Calculated properties

The Caᵢ⁰ defect in Ca₃Mg₄La [#123] (32-atom host supercell) was studied in DFT (r2SCAN), where its N(E) within ~0.4 eV of EF equals 0.795 states/eV per atom.
Lu₃ScB₈ [#191] (+2% biaxial strain in (112̄0), no Poisson relaxation) was studied in DFT (r2SCAN), where its N(E) within ~0.4 eV of EF equals 0.271 states/eV per atom, its strain energy equals 12.74 meV per atom and its average in-plane normal stress (+ tensile, − compressive) equals 8.934 GPa.
Within hybrid DFT (HSE06), a neutral N vacancy (next to 3 Nb and 3 Ta) in ZrTa2NbN4 [P-6m2] (32-atom cell) is found to have a N(E) within ~0.4 eV of EF of 0.273 states/eV per atom.
YScZr₆Cu₄ [#107] was studied in DFT (r2SCAN), where its N(E) within ~0.4 eV of EF equals 0.881 states/eV per atom.
Mo₄Cr₃ [#65] was studied in r2SCAN+SOC, where its N(E) within ~0.4 eV of EF equals 0.886 states/eV per atom.
Ca₂Zn₃Ga₄Si [#115] was studied in GAM, where its N(E) within ~0.4 eV of EF equals 0.269 states/eV per atom.
Within r2SCAN+SOC, La₄Y₂Si₃Se₃ [#12] is found to have a N(E) within ~0.4 eV of EF of 0.346 states/eV per atom.
Cu₃AgHf₂P₄ [#8] was studied in DFT (r2SCAN), where its N(E) within ~0.4 eV of EF equals 0.126 states/eV per atom and its Cu₂HfP₂–Ag₂HfP₂ mixing energy (P3̄m1 endmembers as reference) equals 37.31 meV per atom.
Within PBEsol+SOC, C10H8Br2F2Sb2Ni [P-1] is found to have a N(E) within ~0.4 eV of EF of 0.184 states/eV per atom, a highest spin moment of any atom of 0.333 μB and a maximum absolute site-resolved orbital moment m_orb of 0.039 μB.
RbRaF₆ [#147] was studied in DFT (PBEsol) (remark: doubtful: the cells may differ in a second way, such as a distortion that only some of them made, so their differences needn't come from the stated change), where its N(E) within ~0.4 eV of EF equals 1.119 states/eV per atom.
Within hybrid DFT (HSE06), RuRhPt₆ [#123] is found to have a N(E) within ~0.4 eV of EF of 1.052 states/eV per atom.
Ru₅Pd₂Si₂Ge₂ [#156] (in the unit cell of Ru₅Ni₂Si₂Ge₂) was studied in DFT (r2SCAN), where its N(E) within ~0.4 eV of EF equals 0.578 states/eV per atom.
Ir2AgAuSn8 [I4/mmm] was studied in DFT (r2SCAN), where its N(E) within ~0.4 eV of EF equals 0.396 states/eV per atom, its highest zone-center phonon frequency of the computed cell equals 169.4 cm^-1 and its IrAuSn₄–IrAgSn₄ mixing energy (P4/mmm endmembers as reference) equals 0.740 meV per atom.
Within rev-vdW-DF2, In₂B₄PSb₅ [#156] is found to have a N(E) within ~0.4 eV of EF of 0.345 states/eV per atom.
Cd2Ga2Sn3 [P-1] (P-1 order with 50% unlike pairs) was studied in DFT (r2SCAN), where its N(E) within ~0.4 eV of EF equals 0.408 states/eV per atom.
The C_N defect (site 1 of 7) in Hf₃Ti₄N₇ [#107] (14.3% C-doped) was studied in hybrid DFT (HSE06), where its N(E) within ~0.4 eV of EF equals 0.266 states/eV per atom.